PET-OMat-S (machine-learned potential) predicts that ordered Ba0.25Ca0.75S [Cmmm] (P2/m ordering) has a volume of 26.0 Å³ per atom. LDA predicts that CuInTe2 [Pmn21] (remark: doubtful: it includes the strain energy of another functional's geometry) has an energy relative to the I-42d structure of 48.62 meV/atom.